Simulation summary

We ran r²SCAN on ordered Ge0.5Si0.5O2 (#109) and found that its TD-DFT reflectivity R at λ = 58.4 nm is 26.7 %, its TD-DFT reflectivity R at λ = 30.4 nm is 1.7 %, its TDDFT absorption depth at 58.4 nm is 4.6 nm and its TDDFT absorption depth at 30.4 nm is 17.5 nm. We ran LDA on lithium aluminum chloride (#82) and found that its TD-DFT reflectivity R at λ = 58.4 nm is 5.7 %, its TD-DFT reflectivity R at λ = 30.4 nm is 0.20 %, its TDDFT absorption depth at 58.4 nm is 14.5 nm, its TDDFT absorption depth at 30.4 nm is 496.8 nm and its optical penetration depth at 30.4 nm divided by that at 58.4 nm is 34.3. We ran LDA on Re3Tc (#194) and found that its TD-DFT reflectivity R at λ = 58.4 nm is 47.5 %, its TD-DFT reflectivity R at λ = 30.4 nm is 0.29 %, its TDDFT absorption depth at 58.4 nm is 3.8 nm and its TDDFT absorption depth at 30.4 nm is 22.8 nm.